Task: estimate the PET-MAD-S 1.6 (machine-learned potential) result for GaIn₂P₃ (#156).
Answer: unit-cell volume (Z = 1) 143.3 Å³

Task: estimate the TM result for AsNbZr (#139).
Answer: unit-cell volume (12 atoms) 217.7 Å³

Task: estimate the r²SCAN+U+rVV10 result for Cl₄CoCuRb (#11).
Answer: volume of the conventional unit cell 345.5 Å³ and number of atoms in the cell 14

Task: estimate the SCAN result for MoSi₂Ti (#187).
Answer: unit cell volume 59.01 Å³ and number of atoms in the cell 4

Q: What does PET-OMat-S (machine-learned potential) give for ZnMnNiO4 (Imma)?
A: The unit cell volume (28 atoms) is 296.9 Å³.

Q: What does MS-B86bl give for CuSb₂ (#58)?
A: The cell volume V (Z = 2) is 136.4 Å³.

Task: estimate the PBEsol result for Hf₂NPd (#160).
Answer: unit cell volume (hexagonal axes) 178.0 Å³ and number of formula units Z 3

Q: What does r2SCAN give for B₃Sc₄Se₃Si₃Zr₂ (#189)?
A: The volume of the unit cell is 236.2 Å³ and the number of atoms in the cell is 15.

Task: estimate the PET-OMAD-S (machine-learned potential) result for AsBa₂La₂P (#74).
Answer: cell volume (24 atoms) 743.2 Å³

Q: What does r2SCAN give for Br₂ClRb₃ (#164)?
A: The unit cell volume (6 atoms) is 237.9 Å³.

Q: What does AM05 give for rutile FeF2 (P42/mnm)?
A: The volume of the conventional unit cell is 69.66 Å³, the number of formula units Z is 2 and the volume per atom is 11.61 Å³.

Task: estimate the MEAM (force field) result for Al₂CoNi (#123).
Answer: conventional cell volume 47.26 Å³ and number of formula units Z 1

Task: estimate the PBEsol result for BaMg₂Sb₂ (#139).
Answer: unit cell volume (10 atoms) 298.0 Å³

Q: What does r²SCAN+rVV10 give for Au₃LaO₆ (#12)?
A: The volume of the unit cell is 296.0 Å³ and the number of formula units Z is 2.

Task: estimate the LAK result for SiGe (P3m1).
Answer: volume of the unit cell 132.8 Å³, number of formula units Z 3 and volume per atom 22.14 Å³

Q: What does r2SCAN give for chalcopyrite copper iron sulfide?
A: The volume of the conventional unit cell is 288.0 Å³, the number of formula units Z is 4 and the volume per atom is 18.00 Å³.